Simulation summary

formula; symmetry; theory; remark; result
monoclinic MgPbSSe; C2/m; PET-OMAD-S+D3(BJ) (machine-learned potential); -; unit cell volume (Z = 4) 350.6 Å³
tetragonal LiCuInAlTe4; I-4; r2SCAN meta-GGA; -; "unit cell volume 480.6 Å³; number of atoms in the cell 16; volume per atom 30.03 Å³"
Ac3S4; I-43d; r2SCAN+rVV10; -; "unit cell volume (Z = 4) 732.2 Å³; volume per atom 26.15 Å³"
monoclinic ZnGaPO; P2; r2SCAN+rVV10; -; unit cell volume (32 atoms) 505.9 Å³
tetragonal BiSe; P4/nmm; r2SCAN+rVV10; -; unit cell volume (4 atoms) 113.6 Å³
monoclinic Y2MnFeO6; P21/c; r2SCAN+U; -; unit cell volume (20 atoms) 226.0 Å³
tetragonal AlIrLi2; I4/mmm; DFT (PBEsol); -; unit cell volume (8 atoms) 109.6 Å³
trigonal AuInSn2; P-3m1; PET-OMAD-S (machine-learned potential); -; unit cell volume (4 atoms) 102.4 Å³
Pb3CdS2Se2; R-3m; DFT (PBEsol); -; "unit cell volume (hexagonal axes, 24 atoms) 609.1 Å³; volume per atom 25.38 Å³"
Ca3In2Ge; Cmmm; rev-vdW-DF2; -; unit cell volume (12 atoms) 320.9 Å³
Ni2Sn3; P-3m1; SG4; doubtful: it relaxed to a cell whose proportions differ from the given one's by over 8%; unit cell volume (5 atoms) 91.74 Å³
tetragonal Hf2ZnSnSb2; P-4m2; r2SCAN meta-GGA; -; "unit cell volume 133.4 Å³; number of atoms in the cell 6"